Computed values

TaNbC (space group P3m1) / r2SCAN meta-GGA / electric field gradient V$_{zz}$ at Ta -7.48 ×10²¹ V/m² / asymmetry parameter η of the Ta EFG tensor 0.00 / Ta NQCC (absolute value) 573 MHz / Ta NQR frequency ν$_{NQR}$ (highest line) 123 MHz / electric field gradient V$_{zz}$ at Nb -3.28 ×10²¹ V/m² / asymmetry parameter η of the Nb EFG tensor 0.00
ZrV4W (space group F-43m), at 3 GPa / DFT (PBEsol) / softest optical mode frequency at q = 0 (negative if unstable) 153.2 cm⁻¹
ordered Mg$_{0.5}$Zn$_{0.5}$O (space group I$\bar{4}$2d), conduction electrons / HSE06+SOC / S at carrier concentration 1e+18 cm⁻³ and T = 600 K -438 μV K⁻¹ / S at carrier concentration 1e+19 cm⁻³ and T = 600 K -245 μV K⁻¹ / S at carrier concentration 1e+20 cm⁻³ and T = 600 K -88 μV K⁻¹
SrAg$_3$Au$_9$ (space group C2/m) / r2SCAN meta-GGA / DOS at the Fermi level (SOC included) 0.23 per eV per atom
MnRuBi$_3$ (space group Cmmm) / r2SCAN meta-GGA / crystallographic density D$_x$ 10.10 g/cm3 / avg. NN distance r$_{NN}$ 2.771 Å / a-axis lattice constant 8.650 Å / unit cell dimension b 14.12 Å / c 4.217 Å / ⟨d$_{NN}$⟩ (Ru site, 9-fold coordination) 2.784 Å
ZrNb$_2$H$_6$ (space group Immm) / r2SCAN, from the Fermi surface / average Drude plasma frequency 4.08 eV
AgMnAs$_2$O$_7$ (space group C2) / r2SCAN+U and HSE06 / ε$_∞$ 4.14 / ε$_{ionic}$ 6.75 / index of refraction 2.03 / optical birefringence 0.194 / optical reflectivity at photon energies below E$_g$ 0.116 / high-frequency polarizability α$_∞$ 16.9 Å³ per formula unit
X2-Lu$_2$SiO$_5$(20$\bar{1}$) slab (space group C2/c) / r2SCAN meta-GGA / surface energy per unit area 1.19 J/m²
La4GeTe3 (space group I4/mmm) / r2SCAN+rVV10 / ⟨ε$_2$^inter⟩ (800–2500 nm) 4.9
CaCuAs (space group P6$_3$/mmc), vacant arsenic site / r2SCAN with HSE06 band edges (remark: further charges may be stable) / E(+/0) - E$_{VBM}$ 0.49 eV / E$_{CBM}$ - E(+/0) 0.02 eV
AgB$_2$S$_4$O$_{16}$(100) slab (space group P$\bar{1}$), O termination above SO$_2$, from the bulk band edges / r2SCAN meta-GGA / CBM depth below vacuum 7.95 eV
MgMnTe$_2$ (space group P$\bar{4}$m2), neutral vacant manganese site, under manganese-rich conditions / r2SCAN+rVV10 / energy of formation 3.06 eV
Sr$_4$TiTa$_3$O$_{12}$(110) slab (space group Im$\bar{3}$m) / r2SCAN meta-GGA / surface energy per unit area 1.42 J/m²
Zr3Rh4Si4 (space group Immm) / r2SCAN meta-GGA / ⟨ε$_2$^inter⟩ (800–2500 nm) 25
K$_2$NaNbO$_4$ (space group I$\bar{4}$) / HSE06 hybrid DFT / calculated lowest direct bandgap 5.80 eV / calculated E$_g$^SOC 5.67 eV
LiRuSi$_2$O$_6$ (space group R3) / AM05+U+SOC / magnetic moment per atom 0.10 Bohr magnetons per atom
Hf$_2$Rh$_3$In (space group P$\bar{3}$m1) / r2SCAN meta-GGA / PDOS(E$_F$) of hafnium 5d orbitals per eV per atom of Hf 0.44 / PDOS(E$_F$) of rhodium 4d orbitals per eV per atom of Rh 0.84 / PDOS(E$_F$) of indium 5s orbitals per eV per atom of In 0.037 / PDOS(E$_F$) of indium 5p orbitals per eV per atom of In 0.46
Y$_2$Pd$_4$GaGe$_3$ (space group P$\bar{4}$m2) / r2SCAN meta-GGA / optical absorption per unit volume of a small spherical particle in water between 400 and 700 nm 26 μm²/μm³ / optical absorption per unit volume of a small spherical particle in water between 700 and 1350 nm 6.2 μm²/μm³
Ca$_5$Cd$_4$Al (space group P4/mmm) / r2SCAN+SOC (remark: doubtful) / D(E) averaged from about 0.2 eV below to about 0.2 eV above E$_F$ 0.570 states/eV per atom
amorphous Y$_2$O$_3$, gold substituting for yttrium / HSE06 hybrid DFT (remark: this method missed its lab check; a learned potential made the glass; only 3 of 6 sites gave a value) / σ of the vertical level E − E$_V$ over sites, q = +1 → 0 0.30 eV
CaLaIn6 (space group Fm-3m), (110) surface / r2SCAN meta-GGA / WF 3.73 eV
R-3m B(11-20) on R-3c AlF3(11-20) / r2SCAN+rVV10 / work per unit area to separate the interface into two free surfaces 1.83 J/m² / minimum atom–atom distance between film and substrate 1.47 Å / interfacial dipole shift -1.62 eV
ScHfP$_2$(110) slab (space group I4$_1$/amd), thickness t = 5.5 Å / DFT-LDA / WF 3.97 eV
monoclinic AlGa$_3$N$_4$(010) [wurtzite (11-20)]/cubic antiperovskite Sr$_3$BiN(100) heterojunction / r2SCAN+rVV10 with HSE06 band edges / valence band offset (AlGa$_3$N$_4$ relative to Sr$_3$BiN) -2.57 eV / conduction band offset (AlGa$_3$N$_4$ relative to Sr$_3$BiN) 0.433 eV